Simulation summary

When a missing Al atom (VAl) in tetragonal AlCd₂AgS₄ [I4̄2m] is calculated with r2SCAN with HSE06 band edges (remark: further charges may be stable), the ZPL of the conduction-band-to-defect transition (initial charge state 0) is 1.25 eV, the Franck-Condon shift d_FC for capture of an electron by a center of charge 0 is 0.21 eV, the mean phonon energy ħω for electron capture at q = 0 is 26 meV, the lower bound on the Huang–Rhys factor S for electron capture in charge state 0 is 8.1, the classical electron capture barrier ΔE_b (initial charge 0) is 1.26 eV and the emission maximum assuming radiative electron capture by a center of charge 0 is 1.04 eV. When an O self-interstitial (Oᵢ) in hexagonal Be₃SrO₄ [P6̄2c] is calculated with r2SCAN with HSE06 band edges, the ZPL of the conduction-band-to-defect transition (initial charge state -1) is 3.52 eV, the Franck-Condon shift d_FC for capture of an electron by a center of charge -1 is 1.53 eV, the emission maximum assuming radiative electron capture by a center of charge -1 is 1.99 eV and the free-to-bound emission linewidth at 300 K (electron capture in charge state -1) is 0.83 eV. When interstitial Cu in KCuS [Pnma] is calculated with r2SCAN+rVV10 with HSE06 band edges, the zero-phonon line (ZPL) for hole capture at q = 0 is 2.11 eV, the relaxation energy for hole capture in charge state 0 is 0.76 eV, the luminescence peak if a centre of charge 0 captures a hole radiatively is 1.35 eV and the full width at half maximum of the emission band at 300 K for hole capture at charge 0 is 0.47 eV. When an O self-interstitial (Oᵢ) in orthorhombic Ti₃Ba₄O₁₀ [Fmm2] is calculated with r2SCAN with HSE06 band edges, the zero-phonon line (ZPL) for hole capture at q = -2 is 2.00 eV, the relaxation energy for hole capture in charge state -2 is 0.82 eV, the avg. phonon energy (h⁺ capture at q = -2) is 42 meV, the lower limit of the Huang-Rhys parameter for hole capture at q = -2 is 19.7, the classical barrier height E_b for nonradiative h⁺ capture at q = -2 is 0.42 eV and the luminescence peak if a centre of charge -2 captures a hole radiatively is 1.18 eV. We ran r2SCAN with HSE06 band edges on a missing O atom (VO) in orthorhombic Lu₂Mo₃O₁₂ (lutetium molybdate) [Pbcn] (site 8d at 0.24 0.32 0.48) and found that its zero-phonon line (ZPL) for hole capture at q = +1 is 3.47 eV, its relaxation energy for hole capture in charge state +1 is 0.92 eV, its avg. phonon energy (h⁺ capture at q = +1) is 76 meV, its classical barrier height E_b for nonradiative h⁺ capture at q = +1 is 1.77 eV, its luminescence peak if a centre of charge +1 captures a hole radiatively is 2.55 eV and its full width at half maximum of the emission band at 300 K for hole capture at charge +1 is 0.65 eV. When a Co atom occupying a vanadium lattice site (Co_V) in monoclinic V₂O₁₁Se₂ [C2/c] is calculated with r2SCAN with HSE06 band edges, the ZPL of the conduction-band-to-defect transition (initial charge state +1) is 1.88 eV, the Franck-Condon shift d_FC for capture of an electron by a center of charge +1 is 1.54 eV, the mean phonon energy ħω for electron capture at q = +1 is 47 meV and the classical electron capture barrier ΔE_b (initial charge +1) is 0.02 eV. When a Cd-on-P antisite (CdP) in cadmium silicon phosphide chalcopyrite is calculated with HSE06 (remark: further charges may be stable), the zero-phonon line (ZPL) for hole capture at q = 0 is 1.35 eV, the relaxation energy for hole capture in charge state 0 is 0.25 eV, the avg. phonon energy (h⁺ capture at q = 0) is 27 meV, the lower limit of the Huang-Rhys parameter for hole capture at q = 0 is 9.1, the classical barrier height E_b for nonradiative h⁺ capture at q = 0 is 1.23 eV and the luminescence peak if a centre of charge 0 captures a hole radiatively is 1.10 eV. When a F atom occupying an O lattice site (FO) in monoclinic CaO₂ (calcium peroxide) [C2/c] is calculated with r2SCAN with HSE06 band edges, the ZPL of the conduction-band-to-defect transition (initial charge state 0) is 3.23 eV, the Franck-Condon shift d_FC for capture of an electron by a center of charge 0 is 1.24 eV, the mean phonon energy ħω for electron capture at q = 0 is 46 meV, the lower bound on the Huang–Rhys factor S for electron capture in charge state 0 is 27.1, the classical electron capture barrier ΔE_b (initial charge 0) is 0.79 eV and the emission maximum assuming radiative electron capture by a center of charge 0 is 1.98 eV. We ran r2SCAN+rVV10 with HSE06 band edges on a F atom occupying a Se lattice site (FSe) in orthorhombic NbK₃Se₄ [Pnma] (site 8d at 0.17 0.57 0.95) (remark: further charges may be stable) and found that its zero-phonon line (ZPL) for hole capture at q = 0 is 1.61 eV, its relaxation energy for hole capture in charge state 0 is 0.47 eV, its avg. phonon energy (h⁺ capture at q = 0) is 29 meV, its lower limit of the Huang-Rhys parameter for hole capture at q = 0 is 16.6, its classical barrier height E_b for nonradiative h⁺ capture at q = 0 is 0.68 eV and its luminescence peak if a centre of charge 0 captures a hole radiatively is 1.14 eV. We ran r2SCAN with HSE06 band edges on C on O's site in CrVO4-type InPO4 [Cmcm] (site 8f at 0 0.25 0.06) and found that its ZPL of the conduction-band-to-defect transition (initial charge state +2) is 2.82 eV, its Franck-Condon shift d_FC for capture of an electron by a center of charge +2 is 1.45 eV, its mean phonon energy ħω for electron capture at q = +2 is 103 meV, its lower bound on the Huang–Rhys factor S for electron capture in charge state +2 is 14.1, its classical electron capture barrier ΔE_b (initial charge +2) is 0.32 eV and its emission maximum assuming radiative electron capture by a center of charge +2 is 1.37 eV. When a Ge-on-Be antisite (GeBe) in orthorhombic BeGeN₂ [Pna2₁] is calculated with r2SCAN with HSE06 band edges (remark: further charges may be stable), the zero-phonon line (ZPL) for hole capture at q = 0 is 3.72 eV, the avg. phonon energy (h⁺ capture at q = 0) is 69 meV and the luminescence peak if a centre of charge 0 captures a hole radiatively is 2.51 eV. When an O self-interstitial (Oᵢ) in tetragonal LuTaO₄ (lutetium tantalate) [I4₁/a] is calculated with r2SCAN with HSE06 band edges (remark: further charges may be stable), the ZPL of the conduction-band-to-defect transition (initial charge state 0) is 3.56 eV and the Franck-Condon shift d_FC for capture of an electron by a center of charge 0 is 3.07 eV. We ran r2SCAN with HSE06 band edges on a P self-interstitial (Pᵢ) in triclinic BaSi₇P₁₀ [P1] (remark: further charges may be stable) and found that its ZPL of the conduction-band-to-defect transition (initial charge state +3) is 0.77 eV, its Franck-Condon shift d_FC for capture of an electron by a center of charge +3 is 0.25 eV, its mean phonon energy ħω for electron capture at q = +3 is 29 meV, its lower bound on the Huang–Rhys factor S for electron capture in charge state +3 is 8.5, its classical electron capture barrier ΔE_b (initial charge +3) is 0.28 eV and its emission maximum assuming radiative electron capture by a center of charge +3 is 0.52 eV. We ran r2SCAN+rVV10 with HSE06 band edges on Sn on Sb's site in CsK2Sb [Fm-3m] and found that its zero-phonon line (ZPL) for hole capture at q = -1 is 1.14 eV, its relaxation energy for hole capture in charge state -1 is 0.26 eV, its avg. phonon energy (h⁺ capture at q = -1) is 14 meV, its lower limit of the Huang-Rhys parameter for hole capture at q = -1 is 19.0, its classical barrier height E_b for nonradiative h⁺ capture at q = -1 is 0.74 eV and its luminescence peak if a centre of charge -1 captures a hole radiatively is 0.88 eV. We ran DD-RSH-CAM on interstitial Zn in α-Si3N4 [P31c] and found that its ZPL of the conduction-band-to-defect transition (initial charge state +2) is 3.79 eV, its Franck-Condon shift d_FC for capture of an electron by a center of charge +2 is 1.04 eV, its mean phonon energy ħω for electron capture at q = +2 is 69 meV, its lower bound on the Huang–Rhys factor S for electron capture in charge state +2 is 15.1, its classical electron capture barrier ΔE_b (initial charge +2) is 1.82 eV and its emission maximum assuming radiative electron capture by a center of charge +2 is 2.75 eV. When a missing S atom (VS) in orthorhombic Cu₂SiS₃ [Cmc2₁] (site 8b at 0.16 0.18 0.38) is calculated with r2SCAN with HSE06 band edges (remark: further charges may be stable), the zero-phonon line (ZPL) for hole capture at q = -1 is 1.64 eV, the relaxation energy for hole capture in charge state -1 is 0.37 eV, the avg. phonon energy (h⁺ capture at q = -1) is 26 meV, the classical barrier height E_b for nonradiative h⁺ capture at q = -1 is 1.08 eV, the luminescence peak if a centre of charge -1 captures a hole radiatively is 1.27 eV and the full width at half maximum of the emission band at 300 K for hole capture at charge -1 is 0.34 eV. We ran r2SCAN with HSE06 band edges on a C atom occupying an O lattice site (CO) in orthorhombic AgBaP₃O₉ [P2₁2₁2₁] (site 4a at 0.08 0.4 0.77) (remark: further charges may be stable) and found that its zero-phonon line (ZPL) for hole capture at q = -2 is 3.45 eV, its relaxation energy for hole capture in charge state -2 is 1.06 eV, its avg. phonon energy (h⁺ capture at q = -2) is 87 meV, its classical barrier height E_b for nonradiative h⁺ capture at q = -2 is 1.35 eV, its luminescence peak if a centre of charge -2 captures a hole radiatively is 2.39 eV and its full width at half maximum of the emission band at 300 K for hole capture at charge -2 is 0.74 eV. We ran r2SCAN+rVV10 with HSE06 band edges on V on Mg's site in MgCdSe2 [P3m1] and found that its zero-phonon line (ZPL) for hole capture at q = 0 is 1.47 eV, its relaxation energy for hole capture in charge state 0 is 0.45 eV, its avg. phonon energy (h⁺ capture at q = 0) is 24 meV, its lower limit of the Huang-Rhys parameter for hole capture at q = 0 is 19.0, its classical barrier height E_b for nonradiative h⁺ capture at q = 0 is 0.57 eV and its luminescence peak if a centre of charge 0 captures a hole radiatively is 1.01 eV. When S on F's site in Sr2NF [Fd-3m] is calculated with r2SCAN with HSE06 band edges (remark: further charges may be stable), the ZPL of the conduction-band-to-defect transition (initial charge state 0) is 1.66 eV, the Franck-Condon shift d_FC for capture of an electron by a center of charge 0 is 0.63 eV, the mean phonon energy ħω for electron capture at q = 0 is 40 meV, the lower bound on the Huang–Rhys factor S for electron capture in charge state 0 is 15.8, the classical electron capture barrier ΔE_b (initial charge 0) is 0.41 eV and the emission maximum assuming radiative electron capture by a center of charge 0 is 1.03 eV. When F on O's site in ErMoO4F [P21/c] (site 4e at 0.31 0.22 0.29) is calculated with r2SCAN with HSE06 band edges (remark: further charges may be stable), the zero-phonon line (ZPL) for hole capture at q = 0 is 3.87 eV, the relaxation energy for hole capture in charge state 0 is 1.42 eV, the avg. phonon energy (h⁺ capture at q = 0) is 62 meV, the classical barrier height E_b for nonradiative h⁺ capture at q = 0 is 1.05 eV, the luminescence peak if a centre of charge 0 captures a hole radiatively is 2.44 eV and the full width at half maximum of the emission band at 300 K for hole capture at charge 0 is 0.77 eV. When an O self-interstitial (Oᵢ) in anatase titania [I4₁/amd] is calculated with HSE06 (remark: further charges may be stable), the ZPL of the conduction-band-to-defect transition (initial charge state +3) is 2.62 eV, the Franck-Condon shift d_FC for capture of an electron by a center of charge +3 is 1.29 eV, the mean phonon energy ħω for electron capture at q = +3 is 95 meV, the lower bound on the Huang–Rhys factor S for electron capture in charge state +3 is 13.5, the classical electron capture barrier ΔE_b (initial charge +3) is 0.34 eV and the emission maximum assuming radiative electron capture by a center of charge +3 is 1.33 eV. We ran r2SCAN with HSE06 band edges on an Os self-interstitial (Osᵢ) in hexagonal Os₂Mg₄LiH₁₃ [P6₃/mmc] (remark: further charges may be stable) and found that its ZPL of the conduction-band-to-defect transition (initial charge state +1) is 2.35 eV, its Franck-Condon shift d_FC for capture of an electron by a center of charge +1 is 1.78 eV, its mean phonon energy ħω for electron capture at q = +1 is 35 meV and its classical electron capture barrier ΔE_b (initial charge +1) is 0.05 eV.